RPA, on RPBE's structures gives the (100) surface of PtGa in P213 a RPA adsorption energy of CO of -0.94 eV.